Simulation summary

[r²SCAN] cubic Ce-Rh compound CeRh₃ (space group Pm3̄m, #221), neutral Va_Rh defect, Rh-rich: defect formation energy without geometry optimisation = 1.51 eV, total moment difference (final − initial) = 0.0 μB
[r²SCAN] tetragonal Sc₁₁Ge₁₀ (scandium germanide) (space group I4/mmm, #139), neutral Va_Ge defect, site 8h at 0.38 0.38 0, Ge-rich: defect formation energy without geometry optimisation = 0.85 eV, total moment difference (final − initial) = 0.0 μB
[r²SCAN] B19 PtV (space group Pmma, #51), neutral Va_Pt defect, Pt-rich: defect formation energy without geometry optimisation = 3.61 eV, total moment difference (final − initial) = 0.0 μB
[r²SCAN] wurtz-stannite CdAg₂GeS₄, neutral Va_Cd defect, Cd-rich: defect formation energy without geometry optimisation = 3.48 eV, total moment difference (final − initial) = 0.0 μB